[HSE06] Ca2Pd2Cd in Immm: unit cell volume = 231.4 Å³, number of formula units Z = 2, volume per atom = 23.14 Å³
[PBEsol] MoZr4HfN6 in #156: cell volume V (Z = 1) = 136.3 Å³, volume per atom = 11.36 Å³
[rev-vdW-DF2] BN in Fmm2: volume of the unit cell (8 atoms) = 72.11 Å³, volume per atom = 9.014 Å³
[LDA] BaTaO3 in Pm-3m: conventional cell volume (Z = 1) = 66.27 Å³
[r²SCAN] Sn2SiGe4C in #8: volume of the conventional unit cell = 349.1 Å³, number of formula units Z = 2, volume per atom = 21.82 Å³
[PET-OMat-S (machine-learned potential)] delafossite CoPdO2: conventional cell volume (hexagonal axes, Z = 3) = 126.1 Å³
[PET-OMat-S (machine-learned potential)] Cu2CdI4 in P-42m: unit cell volume = 239.8 Å³, number of atoms in the cell = 7, volume per atom = 34.26 Å³
[GFN1-xTB (tight binding)] MoW6 in C2/m: conventional cell volume = 241.5 Å³, number of atoms in the cell = 14